Crystal; Space group; System; Theory; Refractive index at 589 nm with excitons; observed
ordered Mg0.75Cd0.25S; P-43m; -; HSE06+BSE; 2.312; -
Cd2Na2F4BrCl; I4mm; -; HSE06+BSE; 1.766; -
aluminum(III) oxide (Al2O3); P6_3/mmc; under an applied pressure of 8 GPa; HSE06+BSE; 1.770; Al2O3 (sapphire, R-3c) at ambient pressure: refractive index = 1.76 (birefringent)
zinc blende boron monophosphide; -; ε_[110] = -1%, uniaxial; HSE06+BSE; 3.222; unstrained BP (zincblende, F-43m): refractive index = 3.1 (visible range)